We ran r2SCAN+rVV10 on AgTa$_4$Te$_8$ in R$\bar{3}$m and found that its ε$_1$ at 633 nm is 2.2 and its imaginary part of the dielectric constant at a wavelength of 633 nm is 6.6.

We ran r2SCAN+rVV10 on Rb4OBr2 in I4/mmm and found that its stiffness coefficient c$_{11}$ is 38.1 GPa, its stiffness coefficient c$_{12}$ is 4.4 GPa, its stiffness coefficient c$_{13}$ is 8.4 GPa, its stiffness coefficient c$_{33}$ is 36.8 GPa, its stiffness coefficient c$_{44}$ is 3.6 GPa and its stiffness coefficient c$_{66}$ is 6.2 GPa.

We ran r²SCAN on Y$_4$PdS$_2$ in Cmcm and found that its magnetization is 0.030 T and its degree of spin polarisation at the Fermi energy is -9 %.

When an Al-for-Si substitution (Al$_{Si}$) in HfWSi in Pnma (1/8 substitution) is calculated with r²SCAN, the D(E) averaged from about 0.4 eV below to about 0.4 eV above E$_F$ is 0.335 states/eV per atom.